NaSb5O8 (P-1)
functional: r²SCAN
ratio of bulk modulus to shear modulus: 1.46
longitudinal wave speed cL: 2.95 km s⁻¹
transverse sound velocity: 1.76 km s⁻¹
mean sound speed: 1.95 km s⁻¹
Debye temperature: 224 K
κph,min: 0.54 W/(m K)